Computed values

orthorhombic Ti$_5$MoCuGe (Pmm2) | PBEsol | unit cell volume 120.1 Å³ | number of atoms in the cell 8
tetragonal BaY$_2$Ag$_3$ (P4/mmm) | PBEsol | unit cell volume (Z = 1) 153.2 Å³
Ti3AlN4 (P3m1) | PBEsol | unit cell volume 92.32 Å³ | number of atoms in the cell 8
In (Cmcm) | PBEsol | volume of the unit cell (4 atoms) 103.1 Å³
orthorhombic BaY$_2$ZnO$_5$ (Pnma) | BLYP | conventional cell volume (36 atoms) 527.8 Å³ | volume per atom 14.66 Å³
wurtzite MgTe (P6$_3$mc) | HSEsol | unit cell volume (Z = 2) 132.5 Å³ | volume per atom 33.12 Å³
cubic Be$_4$CuAl (F-43m) | CHGNet 0.3.0 (machine-learned potential) | cell volume (Z = 4) 231.8 Å³
orthorhombic Co$_2$Pd$_6$Ni (Fmmm) | SevenNet-l3i5 (machine-learned potential) | unit-cell volume 496.7 Å³ | number of atoms in the cell 36
monoclinic SnGeO$_4$ (P2$_1$/c) | PBEsol | unit cell volume 129.0 Å³ | number of formula units Z 2 | volume per atom 10.75 Å³
tetragonal CsLiSe (P4/nmm) | PET-OMAD-S (machine-learned potential) | conventional cell volume 167.5 Å³ | number of atoms in the cell 6
half-Heusler TiPtSn | rVV10 | cell volume 247.4 Å³ | number of formula units Z 4 | volume per atom 20.62 Å³
tetragonal Y$_6$Ga$_2$CN (P4/mmm) | SevenNet-0 (machine-learned potential) | cell volume V (10 atoms) 224.6 Å³ | volume per atom 22.46 Å³
monoclinic Ca$_2$Sb$_2$O$_7$ (C2/m) | MACE-MPA-0+D3(BJ) (machine-learned potential) | volume of the conventional unit cell (22 atoms) 360.7 Å³
monoclinic Mg$_2$Zn$_2$HfSnO$_8$ (C2/m) | HSE12 | unit cell volume (Z = 2) 322.4 Å³ | volume per atom 11.52 Å³
rhombohedral Ba$_3$Y$_4$O$_9$ (R3) | r²SCAN | volume of the unit cell (hexagonal axes, Z = 3) 817.9 Å³
monoclinic Cu$_2$SnTe$_3$ (Cm) | r²SCAN | unit-cell volume (Z = 2) 344.5 Å³ | volume per atom 28.71 Å³
orthorhombic Ag$_2$SO$_4$ (Fddd) | r²SCAN+D4 | volume of the unit cell 754.3 Å³ | number of formula units Z 8
RhNiCd2 (P4/mmm) | PBEsol | unit cell volume 60.93 Å³ | number of atoms in the cell 4
monoclinic La$_8$Bi$_2$As$_3$PTe$_2$ (C2/m) | PBEsol | unit-cell volume (32 atoms) 986.4 Å³ | volume per atom 30.83 Å³
cubic Y$_2$PdAg (Fm-3m) | PBEsol | unit cell volume (16 atoms) 349.3 Å³
tetragonal CoRu$_4$Ga$_5$ (P4/mmm) | r²SCAN | volume of the conventional unit cell (10 atoms) 131.6 Å³
hexagonal CeYCo$_6$B$_4$ (P6/mmm) | PET-OMat-S (machine-learned potential) | unit cell volume (Z = 1) 131.4 Å³
B2 TaRu | LDA+SOC | unit cell volume 30.47 Å³ | number of formula units Z 1
tetragonal La$_2$Pd$_4$P$_3$ (I-4m2) | r²SCAN | volume of the unit cell (18 atoms) 340.4 Å³